Calculated properties

1. antifluorite Rb2Se [Fm-3m], holes: r2SCAN + spin-orbit coupling (remark: The holes are so heavy that they may hop rather than move in bands, which the calculation assumes) highest power factor over relaxation time (300 K) 12 ×10¹⁰ W/(m K² s), highest power factor over relaxation time (600 K) 15 ×10¹⁰ W/(m K² s), highest power factor over relaxation time (900 K) 15 ×10¹⁰ W/(m K² s)
2. monoclinic niobium oxyphosphate: r2SCAN density 3.39 g/cm³, energy above competing phases -39 meV/atom, cohesive energy 6.13 eV/atom
3. MgSc4C2S [P-6m2], neutral antisite S on the C sublattice (SC), periodic cell with 32 atoms: HSE06 density of states within about 0.4 eV of the Fermi level 0.390 states/eV per atom
4. AgSbTe2 (silver antimony telluride) [Fd-3m], (110) face, thickness t = 6.0 Å: r2SCAN surface electron affinity 3.87 eV
5. LiNbO3-type zinc metatitanate [R3c]: phonons at Γ and the response to a field (r2SCAN+U) static permittivity, as AMSET was given it 34.5, polar phonon's effective energy 73 meV
6. K2GaI5 [I4mm]: r2SCAN+rVV10 nearest neighbours (Ga–I) 2.56 Å, nearest neighbours (K–I) 3.81 Å
7. SrCdZnO3 [P21/m]: r2SCAN shifted to the HSE06 gap refractive index at long wavelengths 2.02, electronic permittivity 4.09, refractive index at 589 nm 2.10, birefringence at long wavelengths 0.023, birefringence at 589 nm 0.023, onset of direct absorption at 1 per μm 2.99 eV
8. LuHSe [P-6m2]: r2SCAN electrons per atom (filled shells, Lu 5d) 2.1, electrons per atom (filled shells, Lu 4f) 14, band centre from the valence band top (filled shells, Lu 4f) -4.64 eV, electrons per atom (filled shells, H 1s) 1.2, band centre from the valence band top (filled shells, H 1s) -4.00 eV, electrons per atom (filled shells, Se 4p) 4.5